First-principles data

Calculations on Cu2BeSiTe4 in No. 121 with r2SCAN+rVV10 yield a high-frequency edge of the phonon DOS of 475 cm⁻¹, an ωLO,max at Γ of 475 cm⁻¹, a first moment of the normalized phonon density of states of 183 cm⁻¹, an equivalent Debye temperature for the first phonon frequency moment of 351 K, a widest gap in the phonon density of states of 115 cm⁻¹ and a vibrational energy at 0 K of 34.1 meV per atom. With r2SCAN+rVV10, we obtain for CsHoS2 in R-3m a high-frequency edge of the phonon DOS of 295 cm⁻¹, an ωLO,max at Γ of 295 cm⁻¹, a first moment of the normalized phonon density of states of 154 cm⁻¹, an equivalent Debye temperature for the first phonon frequency moment of 296 K, a widest gap in the phonon density of states of 34 cm⁻¹ and a vibrational energy at 0 K of 28.7 meV per atom. With r2SCAN, we obtain for ScIn2AlO6 in No. 146 a high-frequency edge of the phonon DOS of 706 cm⁻¹, an ωLO,max at Γ of 706 cm⁻¹, a first moment of the normalized phonon density of states of 372 cm⁻¹, an equivalent Debye temperature for the first phonon frequency moment of 714 K, a widest gap in the phonon density of states of 25 cm⁻¹ and a vibrational energy at 0 K of 69.3 meV per atom. Calculations on Sm2TiO5 in No. 62 with r2SCAN yield a high-frequency edge of the phonon DOS of 874 cm⁻¹, an ωLO,max at Γ of 874 cm⁻¹, a first moment of the normalized phonon density of states of 342 cm⁻¹, an equivalent Debye temperature for the first phonon frequency moment of 656 K, a widest gap in the phonon density of states of 68 cm⁻¹ and a vibrational energy at 0 K of 63.6 meV per atom.